{"formula": "VPuTlO₆", "sg": "C2", "xc": "r2SCAN+U", "total spin moment per formula unit [μB]": 2.00}
{"formula": "Be₃Ru", "sg": "Fm-3m", "xc": "r²SCAN", "total spin moment per formula unit [μB]": 0.00}
{"formula": "TlLi₆Po", "sg": "R-3m", "xc": "r²SCAN", "total spin moment per formula unit [μB]": 0.00}
{"formula": "MnLi₂Cl₄", "sg": "I-4", "xc": "TASK", "remark": "another spin order may be lower", "total spin moment per formula unit [μB]": 5.00}
{"formula": "GaMn₂LiO₄", "sg": "I-42m", "xc": "HSE", "remark": "not the ground state", "total spin moment per formula unit [μB]": 10.0}
{"formula": "IrCo₇", "sg": "P4/mmm", "xc": "GGA-PBEsol", "remark": "another spin order may be lower", "total spin moment per formula unit [μB]": 12.75}
{"formula": "potassium tetrahydridozincate", "sg": "F-43m", "xc": "r2SCAN+rVV10", "total spin moment per formula unit [μB]": 0.00}
{"formula": "NaHf2RuAu2", "sg": "P4/mmm", "xc": "r²SCAN", "total spin moment per formula unit [μB]": 0.00}
{"formula": "BaCuSe₂O₆", "sg": "C2/c", "xc": "r²SCAN", "total spin moment per formula unit [μB]": 0.00}
{"formula": "CoAlCa₂O₅", "sg": "P1", "xc": "rev-vdW-DF2", "remark": "not the ground state", "total spin moment per formula unit [μB]": 3.00}
{"formula": "Cs4Cu2PdS6", "sg": "C2/m", "xc": "r2SCANh", "total spin moment per formula unit [μB]": 0.00}
{"formula": "Cu4Mg2HfTiO8", "sg": "C2", "xc": "r²SCAN", "total spin moment per formula unit [μB]": 0.00}
{"formula": "CuLi₂Sb", "sg": "P6₃/mmc", "xc": "r²SCAN", "total spin moment per formula unit [μB]": 0.00}
{"formula": "CrAgRbO₃", "sg": "Pnma", "xc": "r²SCAN", "remark": "another spin order may be lower", "total spin moment per formula unit [μB]": 2.00}
{"formula": "TiMoReAl", "sg": "F-43m", "xc": "GGA-PBE", "total spin moment per formula unit [μB]": 0.00}
{"formula": "RuBa₂O₆", "sg": "P2₁/c", "xc": "r²SCAN", "total spin moment per formula unit [μB]": 3.1}
{"formula": "TiMnLiO₄", "sg": "C2/c", "xc": "r²SCAN", "total spin moment per formula unit [μB]": 0.00}
{"formula": "stannite Cu2CdSiTe4", "sg": "I-42m", "xc": "r²SCAN", "total spin moment per formula unit [μB]": 0.00}
{"formula": "Cs2Hg5Br2Cl10", "sg": "C2/m", "xc": "r2SCAN+rVV10", "total spin moment per formula unit [μB]": 0.00}
{"formula": "Al₆Na₈HSi₆O₂₆Br", "sg": "P1", "xc": "r²SCAN", "total spin moment per formula unit [μB]": 0.00}
{"formula": "Cd₈Hg₂₂GdLiS₃₂", "sg": "P-42m", "xc": "r²SCAN", "remark": "the magnetic order is undecided", "total spin moment per formula unit [μB]": 7.00}
{"formula": "Rb₄N₈I₂", "sg": "Pmm2", "xc": "r2SCAN+rVV10", "total spin moment per formula unit [μB]": 0.00}
{"formula": "Mg₄Na", "sg": "P-6", "xc": "r²SCAN", "total spin moment per formula unit [μB]": 0.00}
{"formula": "Zn2MoO4(SO3)", "sg": "P21", "xc": "r²SCAN", "total spin moment per formula unit [μB]": 0.00}